BiSnMg4N (Cmcm, No. 63) by r²SCAN → formation enthalpy -0.38 eV per atom
InGaAlTe4 (P-421m), P-4 order with 33% unlike pairs by GGA-PBEsol → theoretical density 5.272 g/cm^3, avg. NN distance r_NN 2.676 Å, lattice parameter a 6.642 Å, lattice parameter c 10.31 Å
Li12Na2KCsSi4O16 (I4/m, No. 87), p-type carriers by r2SCAN+SOC (remark: The holes are so heavy that they may hop rather than move in bands, which the calculation assumes) → (PF/τ)_max (300 K) 7.3 ×10¹⁰ W/(m K² s), (PF/τ)_max (600 K) 9.4 ×10¹⁰ W/(m K² s), (PF/τ)_max (900 K) 9.6 ×10¹⁰ W/(m K² s)
BaZn(PO4)F (P21/c) by r²SCAN → bulk modulus K 58 GPa
PuNpO6Br2 (C2/m, No. 12) by r2SCAN+U → atomic volume 21.2 Å3/atom
LaCo2Zn (R-3m) by r²SCAN → bare conduction-electron plasma energy E_p 3.16 eV, lowest unscreened intraband plasma energy over electric-field directions 2.84 eV, lowest plasmon energy 12.14 eV, LSPR quality factor −ε′/ε″ (λ = 633 nm) 0.27, solar absorptivity of the opaque material 39 %, T_vis of a 10 nm film 27 %
CrF2 (P21/c, No. 14) by r2SCAN+U → electric field gradient V_zz at Cr -3.27 ×10²¹ V/m², asymmetry parameter η of the Cr EFG tensor 0.04, Cr quadrupolar coupling magnitude 11.9 MHz, highest-frequency Cr NQR line 5.93 MHz, electric field gradient V_zz at F 6.87 ×10²¹ V/m², asymmetry parameter η of the F EFG tensor 0.94
HfSeS/WSeTe bilayer by HSE06 with r2SCAN's spin-orbit shift (remark: unreliable, as it has next to no gap) → theoretical band gap E_g of WSeTe 1.493 eV, theoretical band gap E_g of HfSeS 1.411 eV
Hg4CdS3Te2 (R3m, No. 160), in the unit cell of MgHg4S3Te2 by PET-MAD-S 1.6 (machine-learned potential) (remark: without LO-TO splitting) → maximum zone-center phonon frequency (no LO-TO splitting) 272 cm-1
Ag2CdSnSe4 (I-42m), holes by r2SCAN+SOC (remark: The undoped crystal's own electrons and holes change the coefficient by 10 μV/K or more up to 10¹⁸ per cm³ at 300 K, up to 10¹⁹ at 600 K and up to 10²⁰ at 900 K, and the second set's often at heavier doping and lower temperature too. Those values, of which some even have their sign reversed, hang on the gap, and on giving electrons and holes the same relaxation time. r2SCAN usually makes a gap too narrow. HSE06 gives these bands a gap of 0.65 eV) → thermoelectric power at 900 K and a carrier density of 1e+18 cm⁻³ -75 uV/K, thermoelectric power at 900 K and a carrier density of 1e+19 cm⁻³ 4 uV/K, thermoelectric power at 900 K and a carrier density of 1e+20 cm⁻³ 280 uV/K, thermoelectric power at 900 K and a carrier density of 1e+21 cm⁻³ 156 uV/K
Ga2Ru3Hf(11-20) surface (P-3m1, No. 164), top layer Ga2Ru3Hf, then Ga2Ru3Hf by r²SCAN → directionally averaged tensile surface stress 3.5 N/m
CsNaTe (P4/nmm), (001) surface by r²SCAN → surface semilocal ionization energy 3.00 eV, semilocal electron affinity χ = E_vac − E_C 0.28 eV